DFT results

compound; symmetry; theory; remark; result
amorphous 90.7HfO2–9.3Lu2O3 (mol%); -; r²SCAN+rVV10; a learned potential made the glass; "lattice vibrational entropy at 300 K 2.51 k_B per atom; vibrational zero-point energy 66.0 meV atom⁻¹"
Sc3IrCu2; P-3m1; r2SCAN; -; "distance to the convex hull 0.0 meV atom⁻¹; E_coh 5.09 eV/atom; total DOS at the Fermi energy 0.59 per eV per atom; band-structure Sommerfeld coefficient γ_band 8.28 mJ/(mol K²); density ρ 7.48 g/cc; E_form (SOC) -0.586 eV/atom"
hexagonal RhB; #187; r2SCAN; -; "lowest q = 0 optical phonon frequency ν_opt (minus sign if imaginary) 402.8 cm⁻¹; mean linear thermal expansivity at 300 K 7.359 ×10⁻⁶ K⁻¹; linear thermal expansivity normal to the c-axis at 300 K 8.797 ×10⁻⁶ K⁻¹; α_c at 300 K 4.483 ×10⁻⁶ K⁻¹; average Grüneisen parameter at 300 K 1.924; heat capacity C_p at 300 K 40.46 J/(mol K)"
tetragonal ordered ScSb0.5As0.5; #123; PBEsol; doubtful: differences from other cells or methods may come from unequal k-meshes, smearings or other settings; "mean linear thermal expansivity at 300 K 12.15 ×10⁻⁶ K⁻¹; average Grüneisen parameter at 300 K 1.653; heat capacity C_p at 300 K 48.14 J/(mol K); third-law entropy at 298.15 K 66.18 J/(mol K)"